First-principles data

* Li-Ti-Pt compound LiTiPt2 (P4/mmm, No. 123): MACE-MPA-0 (machine-learned potential) lowest optical phonon frequency at Γ (imaginary shown as negative) 91.87 cm⁻¹
* Sr-Rh-Zn compound Sr2RhZn5 (I4mm, No. 107): r2SCAN meta-GGA principal component of the electric field gradient at the strontium site -10.9 ×10²¹ V/m², asymmetry parameter of the electric field gradient at Sr 0.91, Sr NQCC (absolute value) 80.2 MHz, highest zero-field quadrupole resonance frequency of the Sr nuclei 12.4 MHz, principal component of the electric field gradient at the rhodium site 1.64 ×10²¹ V/m², asymmetry parameter of the electric field gradient at Rh 0.00
* La-Cu-Au compound La2CuAu (Pmn21, No. 31): r2SCAN meta-GGA La 5d partial density of states at the Fermi level per eV per La atom 0.73, La 4f partial density of states at the Fermi level per eV per La atom 0.083, Cu 3d partial density of states at the Fermi level per eV per Cu atom 0.047, Au 5d partial density of states at the Fermi level per eV per Au atom 0.043
* tungsten molybdenum nitride W5MoN6 (P-62m, No. 189): HSE06 hybrid DFT (remark: doubtful: it includes the strain energy of another functional's geometry) formation energy per atom -0.10 eV/atom
* As1 P2 S3 Sc6 (C2/m, No. 12): r2SCAN meta-GGA electron occupation of the 3p subshell per phosphorus atom 4.1, occupied P 3p band center relative to the Fermi level -3.59 eV, electron occupation of the 3p subshell per sulfur atom 4.8, occupied S 3p band center relative to the Fermi level -5.26 eV
* lithium cadmium aluminum telluride LiCdAlTe3 (Cm, No. 8): DFT (PBEsol) bulk modulus 32 GPa
* Hf2(CN2)N2 (P-3m1): Boltzmann equation in the hybrid HSE06 relative coherence contribution to the lattice thermal conductivity at 300 K (BTE, HSE06) 8.82 %, ratio of largest to smallest principal lattice thermal conductivity at 300 K from the phonon Boltzmann equation at the HSE06 level 1.01, LTC in the most thermally resistive direction at 300 K from the phonon Boltzmann equation at the HSE06 level 3.27 W/(m·K), mean ratio of phonon linewidth to phonon frequency at 300 K from the Boltzmann equation with HSE06 force constants 4.34 %, average κ_L at 300 K (HSE06, BTE) 3.29 W/(m·K), κ_l,avg (HSE06, T = 300 K, grain size 20 nm) 2.13 W/(m·K)
* Li2 O11 P2 V2 (P21212, No. 18): r2SCAN meta-GGA electron effective mass m* 2.60 m_e
* Ti-Hf-Al compound Ti6HfAl (P-6m2, No. 187): r2SCAN meta-GGA lowest optical phonon frequency at Γ (imaginary shown as negative) 82.33 cm⁻¹
* SrCaGe (F-43m): optB88-vdW computed widest band gap in the vicinity of the Fermi level 0.811 eV, computed energy separation between the highest filled and lowest empty states 0.811 eV
* Ag3 Au3 Ge10 P12 (R3m, No. 160), (21-31) slab: r2SCAN+rVV10 surface formation energy 0.75 J/m²
* amorphous Ge49Te33Se18: r2SCAN+rVV10 (remark: a learned potential made the glass) material density 5.272 g/cm3, Young modulus 29.563 GPa, average CN 3.012, avg. bond length 2.634 Å, energy of formation 0.002 eV/atom
* fcc Cs: r2SCAN meta-GGA average volume of cesium atoms by Bader partitioning 122.9 Å^3
* Pt(100) deposited on RuSe2(100): r2SCAN+rVV10 with HSE06 band edges (remark: this method failed a lab check: a barrier's change between two metals on one substrate) barrier height Φ_Bn 0.0196 eV, barrier height Φ_Bp 1.21 eV
* Y4BiSbSe2 (P2/m): r2SCAN+rVV10 Y 4d partial density of states at the Fermi level per eV per Y atom 0.62, Bi 6s partial density of states at the Fermi level per eV per Bi atom 0.003, Bi 6p partial density of states at the Fermi level per eV per Bi atom 0.13, Sb 5s partial density of states at the Fermi level per eV per Sb atom 0.005, Sb 5p partial density of states at the Fermi level per eV per Sb atom 0.11, Se 4p partial density of states at the Fermi level per eV per Se atom 0.059
* Al1 Ge1 P1 (P3m1, No. 156), p-type carriers: HSE06 + spin-orbit coupling Seebeck coefficient at 900 K and a carrier concentration of 1e+18 cm⁻³ 570 μV K⁻¹, Seebeck coefficient at 900 K and a carrier concentration of 1e+19 cm⁻³ 378 μV K⁻¹, Seebeck coefficient at 900 K and a carrier concentration of 1e+20 cm⁻³ 200 μV K⁻¹, Seebeck coefficient at 900 K and a carrier concentration of 1e+21 cm⁻³ 61 μV K⁻¹
* barium magnesium fluoride Ba2MgF6 (I4/mmm, No. 139), -0.75% (001) biaxial strain: DFT (PBEsol) lowest optical phonon frequency at Γ (imaginary shown as negative) 76.72 cm⁻¹, average ε_∞ 2.567, direction-averaged n(0) 1.602, refractive index difference n_e − n_o -0.012
* Ta-V-Pt-Al compound TaV3Pt4Al4 (P-43m, No. 215): PET-OMat-S (machine-learned potential) polycrystalline transverse sound velocity 2.329 km s⁻¹, θ_D from elastic constants 300.1 K
* Pd-Pt-Zn compound PdPtZn2 (P4/mmm, No. 123): r2SCAN meta-GGA bulk modulus 179 GPa
* Cu-Al compound CuAl (P21/m, No. 11): r2SCAN meta-GGA elastic stiffness C44 72.3 GPa, elastic stiffness C55 80.8 GPa, elastic stiffness C66 77.9 GPa, elastic stiffness C15 -9.6 GPa, elastic stiffness C25 2.3 GPa, elastic stiffness C35 -10.4 GPa
* Ti-Sn compound Ti2Sn (Pnma, No. 62), (001) slab, 8.6 Å slab: DFT (PBEsol) WF 3.53 eV
* calcium lanthanum copper oxide CaLa2Cu2O6 (I4/mmm, No. 139), neutral La-site vacancy, lanthanum-rich environment: r2SCAN meta-GGA unrelaxed E_form 12.44 eV
* Ta3IrN (Cmcm): r2SCAN meta-GGA ħω_p (intraband, unscreened) 3.76 eV, lowest principal unscreened plasma frequency 3.31 eV, ħω of the lowest plasmon 22.40 eV, opaque-surface solar absorptance α_sol 41 %, light transmittance τ_v of a 10 nm layer 20 %, spectral width of the hyperbolic regime 0.00 eV
* barium copper sulfide Ba2Cu3S5 (Cmmm, No. 65): DFT (PBEsol) longest S bond length in the first coordination shell 2.375 Å